When Mg2V2O7 (P-1) is calculated with r2SCAN, the unit cell volume is 265.3 Å³ and the number of atoms in the cell is 22. We ran r2SCAN on trigonal ordered Sc₀.₂₅Al₀.₇₅N (#156) and found that its cell volume is 90.92 Å³, its number of atoms in the cell is 8 and its volume per atom is 11.37 Å³. When monoclinic PaAcRa₂O₆ (#12) is calculated with r2SCAN, the cell volume is 383.0 Å³ and the number of atoms in the cell is 20. When BaNiTiO4 (P1) is calculated with r2SCAN+U, the volume of the conventional unit cell is 937.9 Å³, the number of formula units Z is 11 and the volume per atom is 12.18 Å³. When SrAg4PbO4 (C2) is calculated with PBE, the unit cell volume (Z = 2) is 382.0 Å³. We ran PBEsol on tetragonal CuBaSF (#129) and found that its unit-cell volume (Z = 2) is 145.9 Å³. When Cs2CaH4 (I4/mmm) is calculated with r2SCAN+rVV10, the unit-cell volume is 318.1 Å³ and the number of atoms in the cell is 14. When tetragonal BiCuPdO (#129) is calculated with MACE-MPA-0 (machine-learned potential), the volume of the conventional unit cell is 157.2 Å³ and the number of formula units Z is 2. When cubic Cu₃N is calculated with LDA, the conventional cell volume is 51.52 Å³ and the number of formula units Z is 1. We ran PET-OMat-S (machine-learned potential) on orthorhombic In₂ScAlN₄ (#65) and found that its conventional cell volume (16 atoms) is 185.6 Å³. We ran PBEsol on monoclinic PbSnPd₆Cd₄ (#12) and found that its unit cell volume is 411.9 Å³, its number of atoms in the cell is 24 and its volume per atom is 17.16 Å³. When orthorhombic MgSe₂ (#58) is calculated with HSE06, the cell volume V (6 atoms) is 138.4 Å³. We ran PBE0 on L12 Al₃U and found that its unit cell volume (4 atoms) is 78.84 Å³. We ran r2SCAN on rhombohedral Ni₄BiO₈ (#166) and found that its unit cell volume (hexagonal axes, 39 atoms) is 475.4 Å³. When orthorhombic NbVC₂ (#74) is calculated with PBEsol, the volume of the conventional unit cell is 318.5 Å³, the number of atoms in the cell is 32 and the volume per atom is 9.954 Å³. When CsCoO3 (P63/mmc) is calculated with r2SCAN, the unit-cell volume is 163.7 Å³ and the number of formula units Z is 2. When hexagonal Ru₃GdB₂ (#191) is calculated with r2SCAN, the volume of the conventional unit cell is 79.02 Å³ and the number of atoms in the cell is 6. We ran r2SCAN+rVV10 on monoclinic RbBS₈ (#5) and found that its cell volume (20 atoms) is 489.2 Å³. We ran rev-vdW-DF2 on orthorhombic ReMo₃S₈ (#25) and found that its volume of the conventional unit cell (12 atoms) is 212.9 Å³ and its volume per atom is 17.74 Å³. When trigonal SnHfS₂Se₂ (#156) is calculated with SevenNet-l3i5+D3(BJ) (machine-learned potential), the unit cell volume (Z = 1) is 141.4 Å³. When trigonal Ti₃WCN₃ (#156) is calculated with GFN1-xTB (tight binding), the cell volume is 77.41 Å³ and the number of atoms in the cell is 8. When CuPt-ordered InGaSb2 (R3m) is calculated with MACE-MPA-0 (machine-learned potential), the cell volume (hexagonal axes, 12 atoms) is 395.6 Å³. When trigonal La₂K₂SSe₃ (#156) is calculated with r2SCAN, the volume of the unit cell is 253.9 Å³, the number of formula units Z is 1 and the volume per atom is 31.74 Å³. We ran r2SCAN+rVV10 on trigonal KRbCsSb (#164) and found that its cell volume (Z = 2) is 379.3 Å³ and its volume per atom is 47.41 Å³. When Mg2HgZnSe4 (I-42m) is calculated with HSE06, the cell volume is 419.2 Å³, the number of atoms in the cell is 16 and the volume per atom is 26.20 Å³. When Au3PSSe3 (Cm) is calculated with PET-OMAD-S (machine-learned potential), the unit-cell volume (16 atoms) is 360.0 Å³ and the volume per atom is 22.50 Å³. When Hg4ZnS4Se (R3m) is calculated with PBEsol, the unit-cell volume (hexagonal axes) is 746.1 Å³, the number of formula units Z is 3 and the volume per atom is 24.87 Å³. When tetragonal Cd₂La₃ (#139) is calculated with PBEsol, the unit cell volume (Z = 2) is 293.9 Å³ and the volume per atom is 29.39 Å³. We ran r2SCAN on tetragonal Nb₄BaO₆ (#123) and found that its volume of the conventional unit cell is 144.4 Å³ and its number of formula units Z is 1. When Pd4GaSn (Pmn21) is calculated with OFR2, the unit cell volume (Z = 2) is 186.1 Å³ and the volume per atom is 15.51 Å³. We ran LDA on monoclinic Sn₄SSe₂Te (#10) and found that its volume of the conventional unit cell is 210.3 Å³ and its number of atoms in the cell is 8. We ran PET-MAD-S 1.6 (machine-learned potential) on trigonal Zn₇CdS₇Se (#156) and found that its unit-cell volume (16 atoms) is 329.4 Å³ and its volume per atom is 20.59 Å³.